Simulation summary

[DFT-r2SCAN] Nb2Ru3Sn2 [R3m], at 300 K: median phonon MFP for thermal transport = 48 nm, median group velocity of heat-carrying phonons = 2.8 km/s, median relaxation time τ of the heat carriers = 14 ps
[r2SCAN+rVV10] monoclinic As2Se3 [C2/m], at 300 K: median phonon MFP for thermal transport = 12 nm, median group velocity of heat-carrying phonons = 1.7 km/s, median relaxation time τ of the heat carriers = 6.9 ps
[r2SCAN+rVV10] Cd2TeSe [P3m1], at 300 K: median phonon MFP for thermal transport = 76 nm, median group velocity of heat-carrying phonons = 1.5 km/s, median relaxation time τ of the heat carriers = 44 ps
[DFT-r2SCAN] triclinic Ba2P2TeO9 [P-1], at 300 K: median phonon MFP for thermal transport = 22 nm, median group velocity of heat-carrying phonons = 2.4 km/s, median relaxation time τ of the heat carriers = 7.2 ps
[r2SCAN+U] monoclinic Ba3Mn2V4O14F2 [C2/m], at 600 K: median phonon MFP for thermal transport = 5.7 nm, median group velocity of heat-carrying phonons = 2.3 km/s, median relaxation time τ of the heat carriers = 2.2 ps
[r2SCAN+rVV10] cubic BaSrAuP [F-43m], at 300 K: median phonon MFP for thermal transport = 3.1 nm, median group velocity of heat-carrying phonons = 1.6 km/s, median relaxation time τ of the heat carriers = 2.9 ps
[DFT-r2SCAN] lead-tin yellow type I (Pb2SnO4) [P42/mbc], at 300 K: median phonon MFP for thermal transport = 52 nm, median group velocity of heat-carrying phonons = 1.8 km/s, median relaxation time τ of the heat carriers = 27 ps
[DFT-r2SCAN] cubic Cd4Al6O12Te [I-43m], at 300 K: median phonon MFP for thermal transport = 140 nm, median group velocity of heat-carrying phonons = 2.3 km/s, median relaxation time τ of the heat carriers = 41 ps